First-principles data

r2SCAN meta-GGA gives AlCuHo (P-62m) a unit cell volume (9 atoms) of 167.2 Å³.
GGA-PBEsol gives In2Ag2S3Te (C2) a unit cell volume of 413.6 Å³, a number of formula units Z of 2 and a volume per atom of 25.85 Å³.
r2SCAN meta-GGA predicts that Zr4RbO2N3 (R-3m) has a conventional cell volume (hexagonal axes, 30 atoms) of 398.7 Å³.
r2SCAN+rVV10 predicts that Cu2CdSnTe2S2 (Fmm2) has a volume of the unit cell of 801.9 Å³ and a number of formula units Z of 4.
GGA-PBE gives Pd5Rh2Ru (R-3m) a volume of the unit cell (hexagonal axes) of 354.5 Å³ and a number of atoms in the cell of 24.
r2SCAN meta-GGA gives ZrSiS4 (I4_1/a) a cell volume V (24 atoms) of 453.8 Å³.
r2SCAN+rVV10 predicts that CaBaSi (Pnma) has a conventional cell volume of 391.2 Å³ and a number of formula units Z of 4.
r2SCAN meta-GGA predicts that Cd2ZnSe3 (I2_12_12_1) has a unit-cell volume of 571.6 Å³, a number of formula units Z of 4 and a volume per atom of 23.82 Å³.
r2SCAN meta-GGA predicts that Y6C3Te2 (C2/m) has a unit cell volume of 516.8 Å³, a number of atoms in the cell of 22 and a volume per atom of 23.49 Å³.
r2SCAN+rVV10 predicts that NpYTl2Cl8 (P2/m) has a unit-cell volume of 383.9 Å³, a number of formula units Z of 1 and a volume per atom of 31.99 Å³.
r2SCAN meta-GGA gives La2NSe (R-3m) a unit cell volume (hexagonal axes, 12 atoms) of 276.7 Å³.
r2SCAN+U gives MoWI2Br4 (C2) a volume of the unit cell of 571.5 Å³, a number of atoms in the cell of 16 and a volume per atom of 35.72 Å³.
r2SCANh predicts that TiBeN2 (Pna2_1) has a unit cell volume (Z = 4) of 153.4 Å³ and a volume per atom of 9.590 Å³.
r2SCAN0 predicts that Sb2S2Se (Immm) has a cell volume V (10 atoms) of 266.7 Å³.
r2SCAN meta-GGA gives GaNiPtSc (P6_3mc) a unit cell volume (8 atoms) of 125.6 Å³.
GGA-PBEsol predicts that B1 CaO has a unit cell volume of 108.9 Å³ and a number of atoms in the cell of 8.
rev-vdW-DF2 gives InPt2As (Pmn2_1) a cell volume V of 147.9 Å³, a number of atoms in the cell of 8 and a volume per atom of 18.48 Å³.
r2SCAN+rVV10 predicts that AlSr2H4I3 (Pc) has a unit cell volume (Z = 2) of 537.4 Å³.
HSE06 hybrid DFT predicts that Pd4Zr3As4 (I-42m) has a unit cell volume of 441.2 Å³ and a number of formula units Z of 2.
PET-MAD-S 1.6+D3(BJ) (machine-learned potential) predicts that C16H8N2 (P-1) has a conventional cell volume (Z = 1) of 270.3 Å³.
r2SCAN meta-GGA predicts that Zr2Ag4Zn3 (Fmmm) has a cell volume of 608.0 Å³, a number of atoms in the cell of 36 and a volume per atom of 16.89 Å³.
GGA-PBEsol gives Zr3HfC (Pm-3m) a unit cell volume of 95.09 Å³, a number of atoms in the cell of 5 and a volume per atom of 19.02 Å³.
SevenNet-l3i5 (machine-learned potential) gives Al4Hf8CN3 (P-3m1) a conventional cell volume of 260.7 Å³ and a number of formula units Z of 1.
HSE06 hybrid DFT predicts that AgTiZr (P4/mmm) has a cell volume V of 115.4 Å³ and a number of formula units Z of 2.
r2SCAN meta-GGA gives Mn6Ge2B (Fm-3m) a conventional cell volume (36 atoms) of 488.2 Å³.
r2SCAN meta-GGA predicts that LuAcWO6 (P6322) has a unit cell volume (18 atoms) of 274.0 Å³.
HSE06 hybrid DFT predicts that Cr2TaN (Cmmm) has a unit-cell volume (Z = 2) of 90.80 Å³.
r2SCAN+U gives NiCuLa2O5 (C2/c) a volume of the unit cell (36 atoms) of 467.6 Å³.
MACE-MPA-0 (machine-learned potential) predicts that PdFe7 (Pmmm) has a cell volume (Z = 1) of 99.54 Å³.
PET-OMat-S (machine-learned potential) gives Mg2Pb3S3Se2 (R-3m) a cell volume V (hexagonal axes, 30 atoms) of 733.2 Å³.
vdW-DF3-opt2 gives alpha-PtO2 (P-3m1) a volume of the unit cell of 34.98 Å³ and a number of formula units Z of 1.
r2SCAN meta-GGA gives Mg2PbSSe2 (P-3m1) a volume of the unit cell of 134.3 Å³ and a number of formula units Z of 1.